KSi2O5H (C2/m, monoclinic) was studied in DFT-r2SCAN, where its C11 equals 73.6 GPa, its C12 equals 16.1 GPa, its C13 equals 13.8 GPa, its C22 equals 64.6 GPa, its C23 equals 26.8 GPa and its C33 equals 55.4 GPa.